{"compound": "TiRuIr₂O₈", "space_group": "Imm2", "method": "MACE-MPA-0 (machine-learned potential)", "unit cell volume [Å³]": 263.7, "number of formula units Z": 2, "volume per atom [Å³]": 10.99}
{"compound": "TiTa", "space_group": "Imma", "method": "DFT (r2SCAN)", "unit cell volume [Å³]": 140.2, "number of atoms in the cell": 8}
{"compound": "B4AlPSb4", "space_group": "R3m", "method": "WC", "unit cell volume (hexagonal axes) [Å³]": 561.2, "number of formula units Z": 3}
{"compound": "InAlO₃", "space_group": "R3m", "method": "DFT (r2SCAN)", "unit cell volume (hexagonal axes, Z = 3) [Å³]": 163.0}
{"compound": "BaSrB₂O₅", "space_group": "P1̄", "method": "DFT (r2SCAN)", "unit cell volume [Å³]": 264.6, "number of formula units Z": 2}
{"compound": "B5P2As2Sb", "space_group": "R3m", "method": "PET-MAD-S 1.6 (machine-learned potential)", "unit cell volume (hexagonal axes) [Å³]": 411.6, "number of formula units Z": 3}
{"compound": "CoNiV₂Sb₄", "space_group": "P3̄1m", "method": "PET-OMat-S (machine-learned potential)", "unit cell volume [Å³]": 442.5, "number of atoms in the cell": 24, "volume per atom [Å³]": 18.44}
{"compound": "Au₃AsS₄", "space_group": "Pmn2₁", "method": "r2SCAN-L", "unit cell volume [Å³]": 407.6, "number of atoms in the cell": 16, "volume per atom [Å³]": 25.47}
{"compound": "ZrGeN₂", "space_group": "R3̄m", "method": "DFT-PBEsol", "unit cell volume (hexagonal axes, Z = 3) [Å³]": 152.0}
{"compound": "Ni₃Pt", "space_group": "I4/mmm", "method": "EAM (force field)", "unit cell volume [Å³]": 91.77, "number of atoms in the cell": 8}
{"compound": "V₅W₃O₂₀", "space_group": "P1", "method": "r2SCAN+U", "unit cell volume [Å³]": 355.0, "number of atoms in the cell": 28}
{"compound": "SeO", "space_group": "Ama2", "method": "r2SCAN+rVV10", "unit cell volume (8 atoms) [Å³]": 140.5}
{"compound": "RbNaMg₂Bi₂", "space_group": "P4mm", "method": "PET-MAD-S 1.6 (machine-learned potential)", "unit cell volume [Å³]": 202.0, "number of formula units Z": 1}
{"compound": "Heusler NbCo₂Al", "method": "DFT-PBEsol", "unit cell volume [Å³]": 204.4, "number of formula units Z": 4, "volume per atom [Å³]": 12.77}
{"compound": "BiMgO(AsO₄)", "space_group": "P1̄", "method": "DFT (r2SCAN)", "unit cell volume [Å³]": 212.2, "number of formula units Z": 2, "volume per atom [Å³]": 13.26}
{"compound": "YHfN₂", "space_group": "Pmmn", "method": "DFT (r2SCAN)", "unit cell volume [Å³]": 103.2, "number of formula units Z": 2}